Calculated properties

compound, symmetry, case, method, result
Au2 La1 Zn2, I4/mmm, "+1.5% strain along the [001] axis, no transverse cell relaxation", PBEsol, lowest zone-center optical phonon frequency (negative if imaginary) 56.96 1/cm
Ba1 O3, P-421m, -, r2SCAN, D_calc 5.28 g/cc; ΔE vs. competing phases 127 meV per atom; atomisation energy per atom 4.06 eV/atom
C12H10Br6CuN2O2, P21/c, -, r2SCAN+rVV10, volume 14.1 Å³ per atom
IrPt2S6, C2/m, "sheet, 1 layer", r2SCAN+SOC, N(E) within ~0.2 eV of EF 0.498 states/eV per atom
Ir2 Mg8 Pt1, Immm, -, r2SCAN, "lightness (L*) 82; a* value 1; CIELAB yellow-blue coordinate b* 5; CIE 1976 a,b chroma 5"
VMoNi8, P4/m, -, HSE06, volume 11.0 Å³ per atom
Ga3 Ir4 V1, I4/mmm, -, r2SCAN, G 91.9 GPa; modulus of elasticity 246 GPa; Poisson ratio 0.34; D_calc 15.4 g/cc; bulk modulus B 253 GPa; universal anisotropy index (5G_V/GR + KV/KR − 6) 0.59
Y2HgTe, Cmcm, -, r2SCAN, volume 27.9 Å³ per atom
C5 Nb1 Ti5, Cm, -, r2SCAN+rVV10, highest ⁹³Nb NQR frequency 11.74 MHz
Ba1 P1 Pd2, I41/amd, -, r2SCAN+rVV10, density of states at the Fermi level 0.30 per eV per atom
Fe1 Mn1, Pmmn, -, r2SCAN, spectral extent of optical hyperbolicity 0.18 eV; absorptive part ε2 of the interband dielectric function averaged from 800 to 2500 nm 30
B2 Ru3 U1, P6/mmm, -, r2SCAN, "lightness (L*) 79; a* value 0.00; CIELAB yellow-blue coordinate b* 0.00; CIE 1976 a,b chroma 1"
Li2PbPuS4, P2/m, -, HSE06, calculated energy gap 0.68 eV
Br5 Cl1 Cs2 Sn1, I4mm, -, r2SCAN + spin-orbit coupling, VB spin splitting 0.00 meV; conduction-band spin splitting Δc 0.00 meV
Cl8 Ga2 Ni1, C2/c, -, r2SCAN+U+rVV10, G 8.0 GPa; modulus of elasticity 20.1 GPa; Poisson ratio 0.26; D_calc 2.97 g/cc; bulk modulus B 12.2 GPa; universal anisotropy index (5G_V/GR + KV/KR − 6) 2.1
half-Heusler NbIrSn, -, -, PBEsol on HSE06 bands + spin-orbit coupling, isotropic average of the electron mobility at T = 300 K 507.9 cm2/V·s; hole mobility μh at 300 K (averaged over directions) 87.88 cm2/V·s